DFT results

trigonal BaCuVF6 [P-31c, trigonal] / PBE+U / volume of the unit cell (18 atoms) 302.0 Å³ / volume per atom 16.78 Å³
tetragonal LiRe2Al3 [P4/mmm, tetragonal] / r2SCAN+rVV10 / volume of the unit cell (6 atoms) 85.68 Å³
monoclinic WNb3 [P2/m, monoclinic] / PET-OMat-S (machine-learned potential) / volume of the unit cell 70.59 Å³ / number of atoms in the cell 4
monoclinic Y6Ge2TeS3 [C2/m, monoclinic] / r2SCAN meta-GGA / volume of the unit cell 579.1 Å³ / number of atoms in the cell 24
tetragonal ZrIr2Zn [P4/mmm, tetragonal] / PET-OMat-S (machine-learned potential) / volume of the unit cell (Z = 1) 63.32 Å³
rock-salt sodium chloride [Fm-3m, cubic] / DFT (PBEsol) / volume of the unit cell (Z = 4) 176.6 Å³
rhombohedral Cu2Co3Ni3 [R-3m, rhombohedral] / PET-OMat-S (machine-learned potential) / volume of the unit cell (hexagonal axes) 267.2 Å³ / number of atoms in the cell 24
CuAl2-type Zr2Ni / PET-OMat-S (machine-learned potential) / volume of the unit cell (12 atoms) 221.4 Å³
CsCl-type HfPd / optB88-vdW / volume of the unit cell 36.45 Å³ / number of atoms in the cell 2
rhombohedral Y3Ni3Zn2N2 [R-3m, rhombohedral] / DFT (PBEsol) / volume of the unit cell (hexagonal axes) 917.0 Å³ / number of formula units Z 6 / volume per atom 15.28 Å³
monoclinic silicon [C2/m, monoclinic] / PET-OMat-S (machine-learned potential) / volume of the unit cell 263.0 Å³ / number of atoms in the cell 12
YbHgPb [P63/mmc] / r2SCAN meta-GGA / volume of the unit cell (6 atoms) 161.2 Å³
NaTlIn2Se4 [R-3m] / r2SCAN+rVV10 / volume of the unit cell (hexagonal axes) 603.1 Å³ / number of atoms in the cell 24 / volume per atom 25.13 Å³
orthorhombic Ag6Pb6Au2BiSb [Amm2, orthorhombic] / PET-OMat-S (machine-learned potential) / volume of the unit cell 812.7 Å³ / number of atoms in the cell 32
tetragonal Ba2AgS2I2 [I4/mmm, tetragonal] / r2SCAN+rVV10 / volume of the unit cell (Z = 2) 441.1 Å³
monoclinic Y3Ru2Zn4 [C2/m, monoclinic] / HSEsol / volume of the unit cell (18 atoms) 340.5 Å³